{"formula": "SrCaBi6", "sg": "P4/mmm", "case": "In substituting for Bi (next to 8 Bi and 4 Sr), 1 in 24", "xc": "DFT (PBEsol)", "remark": "doubtful", "substitution energy [eV]": 0.1}
{"formula": "tetragonal Ta₄RhCo", "sg": "P4/mcc, no. 124", "case": "cobalt-site copper, 1 in 4", "xc": "DFT (r2SCAN)", "substitution energy [eV]": 0.9}
{"formula": "tetragonal HfZrSn", "sg": "P4/nmm, no. 129", "case": "tin-site lead, 1 in 8", "xc": "DFT (r2SCAN)", "substitution energy [eV]": 0.7}
{"formula": "Hf3Zr2Ge3", "sg": "P63/mcm", "case": "Sc substituting for Zr, 1 in 8", "xc": "hybrid DFT (HSE06)", "remark": "doubtful", "substitution energy [eV]": 0.0}
{"formula": "orthorhombic Zr₂TiGeO₈", "sg": "Cmmm, no. 65", "case": "oxygen-site phosphorus (next to 1 Ge and 2 Zr), 1 in 32", "xc": "DFT (PBEsol)", "substitution energy [eV]": 7.0}
{"formula": "stannite-type Cu₂CdSiTe₄", "case": "copper-site beryllium, 1 in 8", "xc": "hybrid DFT (HSE06)", "remark": "doubtful: it includes the strain energy of another functional's geometry", "substitution energy [eV]": 1.1}
{"formula": "LaCo2BP", "sg": "I4mm", "case": "K substituting for La, 1 in 5", "xc": "DFT (r2SCAN)", "substitution energy [eV]": 2.4}
{"formula": "rhombohedral beta-CuCNS", "case": "copper-site tungsten, 1 in 8", "xc": "PET-OMat-S (machine-learned potential)", "substitution energy [eV]": 3.8}
{"formula": "monoclinic ordered Ge₀.₁₂₅Si₀.₈₇₅", "sg": "C2/m, no. 12", "case": "germanium-site phosphorus, 1 in 6", "xc": "hybrid DFT (HSE06)", "remark": "doubtful: it includes the strain energy of another functional's geometry", "substitution energy [eV]": 0.5}
{"formula": "cubic CaMgAgGa", "sg": "F-43m, no. 216", "case": "silver-site cadmium, 1 in 8", "xc": "DFT (PBEsol)", "substitution energy [eV]": -0.1}
{"formula": "tetragonal LiSrBi", "sg": "P4/nmm, no. 129", "case": "lithium-site cadmium, 1 in 8", "xc": "DFT (r2SCAN)", "substitution energy [eV]": 1.4}
{"formula": "tetragonal Zr₂TaRh", "sg": "P4/mmm, no. 123", "case": "tantalum-site hafnium, 1 in 8", "xc": "r²SCAN+SOC", "substitution energy [eV]": -0.1}
{"formula": "BaSc2Te4", "sg": "Cmcm", "case": "Pb substituting for Sc, 1 in 8", "xc": "PET-OMAD-S+D3(BJ) (machine-learned potential)", "substitution energy [eV]": 2.9}
{"formula": "tetragonal Ba₂Ti₅O₉", "sg": "P4/mmm, no. 123", "case": "barium-site lanthanum, 1 in 4", "xc": "DFT (r2SCAN)", "substitution energy [eV]": -1.0}
{"formula": "monoclinic K₂SrThSe₄", "sg": "P2/m, no. 10", "case": "thorium-site lanthanum, 1 in 4", "xc": "DFT (r2SCAN)", "substitution energy [eV]": 1.3}
{"formula": "Pb6SSe2Te3", "sg": "P1", "case": "As substituting for Te (site 2 of 3), 1 in 6", "xc": "DFT (PBEsol)", "remark": "doubtful", "substitution energy [eV]": 1.0}